Simulation summary

strained cells' stresses (r²SCAN+rVV10) predicts that tetragonal Cd5TeS4 in I-4, No. 82 (temperature: 600, bands: hse06, carriers: electrons, doping: 19) has a longitudinal elastic constant supplied to AMSET of 79 GPa.

strained cells' stresses (r²SCAN+D4) predicts that As2Te2S in R-3m has a longitudinal elastic constant supplied to AMSET of 64 GPa.

strained cells' stresses (r²SCAN+rVV10) gives monoclinic Sn2SiTe6 in C2/c, No. 15 a longitudinal elastic constant supplied to AMSET of 29 GPa.